First-principles data

triclinic Hf7N8 [P-1] was studied in DFT (r2SCAN), where its elastic shear modulus equals 170 GPa, its tensile modulus equals 415 GPa, its Poisson ratio equals 0.22, its mass density equals 12.4 g cm⁻³, its modulus of hydrostatic compression equals 250 GPa and its elastic anisotropy index Aᵁ equals 0.12.
Within r²SCAN+U, orthorhombic Mo2O4(PO4) [P2_12_12_1] is found to have an elastic shear modulus of 66.6 GPa, a tensile modulus of 149 GPa, a mass density of 3.87 g cm⁻³, a modulus of hydrostatic compression of 62.7 GPa and an elastic anisotropy index Aᵁ of 0.24.
Within DFT (r2SCAN), rhombohedral Ba2SbI [R-3m] is found to have an elastic shear modulus of 13 GPa and a tensile modulus of 32 GPa.
Mn2CrVSe6 [R3] was studied in DFT (r2SCAN), where its elastic shear modulus equals 33.5 GPa, its tensile modulus equals 87.8 GPa, its Poisson ratio equals 0.31, its mass density equals 5.55 g cm⁻³, its modulus of hydrostatic compression equals 77.2 GPa and its elastic anisotropy index Aᵁ equals 0.19.